tetragonal FeInTeO6 (space group P4_2nm) by DFT-HSE06 → theoretical lowest direct bandgap 3.40 eV, theoretical fundamental gap including spin–orbit effects 3.41 eV
cubic rubidium platinum chloride (Rb2PtCl6) (space group Fm-3m), Cl vacancy (V_Cl) by r²SCAN+rVV10 with HSE06 band edges → (+/0) thermodynamic transition level above the valence band edge 1.09 eV, (+/0) thermodynamic transition level below the conduction band edge 2.06 eV, (0/−) thermodynamic transition level above the valence band edge 2.95 eV, (0/−) thermodynamic transition level below the conduction band edge 0.21 eV
cubic LaCd(110) on a fcc Cu(111) substrate, coincidence cell 3 by r²SCAN+rVV10 → ideal work of separation 2.53 J/m^2, shortest distance across the interface 2.62 Å, work function of LaCd minus that of Cu -1.75 eV
orthorhombic lead sulfide (PbS) (space group Cmcm), hole carriers by HSE06 + SOC → thermoelectric power (TEP) at 600 K with doping of 1e+18 per cubic centimetre 556 μV/K, thermoelectric power (TEP) at 600 K with doping of 1e+19 per cubic centimetre 361 μV/K, thermoelectric power (TEP) at 600 K with doping of 1e+20 per cubic centimetre 190 μV/K, thermoelectric power (TEP) at 600 K with doping of 1e+21 per cubic centimetre 74 μV/K